| compound | symmetry | functional | result |
|---|---|---|---|
| sodium thallium sulfide Na$_{3}$Tl$_{5}$S$_{8}$ | C2, #5 | r²SCAN | density ρ 5.49 g/cc; cohesion energy 2.92 eV atom⁻¹ |
| epsilon-H$_{2}$Hf | I4/mmm, #139 | PBEsol | bulk modulus 158 GPa |
| cesium yttrium magnesium telluride CsYMgTe$_{3}$ | Cmcm, #63 | r²SCAN | density ρ 4.53 g/cc; energy above the convex hull of competing phases -10 meV per atom; cohesion energy 3.70 eV atom⁻¹ |
| thallium hafnium sulfide TlHfS$_{2}$ | P6$_{3}$/mmc, #194 | r²SCAN, for the best-conducting or the mean polarisation | energy of the first plasmon for the polarisation of highest conductivity or averaged over polarisations 15.68 eV |